Simulation summary

According to r²SCAN and HSE06, Cu4O(AsO4)2 (P-1) has an ωLO,max of 919 1/cm. According to DFT-r2SCAN, Cs2RbInF6 (Fm-3m, cubic) has a cesium electric field gradient (Vzz) of 0.00 ×10²¹ V/m², a rubidium electric field gradient (Vzz) of 0.00 ×10²¹ V/m², an indium electric field gradient (Vzz) of 0.00 ×10²¹ V/m², a fluorine electric field gradient (Vzz) of 6.08 ×10²¹ V/m² and an electric field gradient asymmetry η at the fluorine nucleus of 0.00.